C11H10CdN2O5 (space group P-1) | r2SCAN+rVV10 | energy of formation: -0.44 eV per atom
La6ZnN2 (space group I4/mmm, tetragonal) | r2SCAN+rVV10 | energy of formation: -0.73 eV per atom
Ba2NdRuO6 (space group Fm-3m, cubic) | r2SCAN (remark: doubtful: the cell isn't fully relaxed) | energy of formation: -2.66 eV per atom
Y2Mn3P4 (space group Pnma, orthorhombic) | r2SCAN+rVV10 | energy of formation: -1.10 eV per atom
Ba4PTe2Br (space group I4/mmm, tetragonal) | HSE06 | energy of formation: -1.88 eV per atom
TlAsO4 (space group Cmcm, orthorhombic) | r2SCAN | energy of formation: -1.12 eV per atom
La8FeSn2 (space group C2/m) | r2SCAN | energy of formation: -0.33 eV per atom
SrAg2GeS4 (space group Pmn2_1, orthorhombic) | r2SCAN | energy of formation: -0.85 eV per atom